DFT results

Formula & Space group & Functional & Result \\
\hline
FeCoSn$_{2}$Si$_{2}$ & #5 & r²SCAN & cell volume (Z = 2) 180.2 Å³; volume per atom 15.02 Å³ \\
Pt$_{2}$IrSe$_{4}$ & #166 & optB86b-vdW & unit cell volume (hexagonal axes) 416.2 Å³; number of atoms in the cell 21; volume per atom 19.82 Å³ \\
ZrTiN$_{2}$ & #166 & GGA-PBEsol & cell volume V (hexagonal axes, 12 atoms) 126.6 Å³ \\
InGaSe$_{2}$ & #123 & SCAN & cell volume 91.54 Å³; number of formula units Z 1 \\
BaErCuS$_{3}$ & #63 & r²SCAN & unit cell volume 545.3 Å³; number of atoms in the cell 24 \\
TlF & Pmmn & r²SCAN & conventional cell volume (8 atoms) 170.6 Å³; volume per atom 21.33 Å³ \\
potassium tribromide (KBr$_{3}$) & #166 & MACE-MPA-0 (machine-learned potential) & cell volume V (hexagonal axes, 12 atoms) 587.8 Å³; volume per atom 48.98 Å³ \\
MgGeSb2 & Pna21 & r²SCAN & unit-cell volume 504.1 Å³; number of formula units Z 4 \\
MnIr$_{6}$Ga$_{5}$ & #65 & r²SCAN & unit cell volume 332.4 Å³; number of atoms in the cell 24 \\
LiMgZr$_{2}$Pd$_{2}$ & #99 & r²SCAN & unit cell volume (6 atoms) 107.4 Å³ \\
GeSi$_{3}$C$_{3}$Sn & #8 & r²SCAN & cell volume 224.7 Å³; number of formula units Z 2 \\
Ti$_{3}$V$_{3}$MoW$_{2}$Co$_{3}$ & #44 & r²SCAN & cell volume 325.9 Å³; number of atoms in the cell 24 \\